Computed values

We ran r²SCAN on the (101) surface of YCu2Ge2 (I4/mmm) (ending in half a plane of Y over Cu) and found that its out-of-plane displacement of outer yttrium atoms (positive away from the slab centre) is -0.38 Å.
We ran r²SCAN on the (11-20) phenakite-type Li2MoO4 surface (top layer O, then 2 O) and found that its out-of-plane displacement of outer oxygen atoms (positive away from the slab centre) is -0.13 Å.
We ran r²SCAN on the (111) surface of Ti(AsO4)F (C2/c) (ending in O over F and AsO) and found that its out-of-plane displacement of outer oxygen atoms (positive away from the slab centre) is 0.41 Å.
When the (01-11) BaGa2H2 surface (P-3m1, trigonal) (top layer H, then Ga) is calculated with r²SCAN, the out-of-plane displacement of outer hydrogen atoms (positive away from the slab centre) is 0.07 Å.
We ran r²SCAN on the (101) NbRu2Y2 surface (Immm, orthorhombic) (top layer a half-occupied layer of Nb, then Y) and found that its out-of-plane displacement of outer niobium atoms (positive away from the slab centre) is -0.19 Å.
When the (001) surface of EuCuIn4 (Cmcm) (ending in half a plane of EuCuIn over In) is calculated with r²SCAN, the out-of-plane displacement of outer europium atoms (positive away from the slab centre) is -0.31 Å, the out-of-plane displacement of outer copper atoms (positive away from the slab centre) is -0.43 Å and the out-of-plane displacement of outer indium atoms (positive away from the slab centre) is 0.02 Å.
When the (001) surface of Ge(SeO3)2 (P21/c) (ending in O over Se) is calculated with r²SCAN, the out-of-plane displacement of outer oxygen atoms (positive away from the slab centre) is -0.10 Å.
We ran r²SCAN on the (10-10) RhSnY surface (P-62m, hexagonal) (top layer a half-occupied layer of RhSnY, then Sn) and found that its out-of-plane displacement of outer yttrium atoms (positive away from the slab centre) is -0.33 Å, its out-of-plane displacement of outer tin atoms (positive away from the slab centre) is 0.04 Å and its out-of-plane displacement of outer rhodium atoms (positive away from the slab centre) is -0.27 Å.
We ran r²SCAN on the (10-10) C14 Laves phase MgZn2 surface (top layer a half-occupied layer of Zn, then 2 Zn and Mg2Zn) and found that its out-of-plane displacement of outer zinc atoms (positive away from the slab centre) is -0.23 Å.
When the (01-12) B2FeInO6 surface (R-3, rhombohedral) (top layer a half-occupied layer of O, then a half-occupied layer of B2O2, a half-occupied layer of O and FeIn) is calculated with r2SCAN+U, the out-of-plane displacement of outer oxygen atoms (positive away from the slab centre) is -1.82 Å.
We ran r²SCAN on the (112) Co3Rb2S4 surface (Ibam, orthorhombic) (top layer S, then Rb) and found that its out-of-plane displacement of outer sulfur atoms (positive away from the slab centre) is -0.07 Å.
We ran r²SCAN on the (010) Ba5N6Si2 surface (P212121, orthorhombic) (top layer Ba, then Ba, N and N) (remark: The ionisation energy lies outside the usual range, so it may be wrong) and found that its out-of-plane displacement of outer barium atoms (positive away from the slab centre) is -0.14 Å.
We ran r2SCAN+rVV10 on the (100) surface of SrS3 (Aea2) (ending in S over SrS) and found that its out-of-plane displacement of outer sulfur atoms (positive away from the slab centre) is -0.03 Å.
When the (10-11) surface of InAlO3 (P63/mmc) (ending in half a plane of In over 2 O) is calculated with r²SCAN, the out-of-plane displacement of outer indium atoms (positive away from the slab centre) is -0.38 Å.
We ran r2SCAN+rVV10 on the (010) S2Sc2Te surface (Immm, orthorhombic) (top layer S2Sc2Te, then S2Sc2Te) and found that its out-of-plane displacement of outer scandium atoms (positive away from the slab centre) is -0.14 Å, its out-of-plane displacement of outer tellurium atoms (positive away from the slab centre) is 0.56 Å and its out-of-plane displacement of outer sulfur atoms (positive away from the slab centre) is 0.04 Å.
We ran r²SCAN on the (0001) CaNi3 surface (R-3m, rhombohedral) (top layer a half-occupied layer of Ni, then Ca) and found that its out-of-plane displacement of outer nickel atoms (positive away from the slab centre) is -0.26 Å.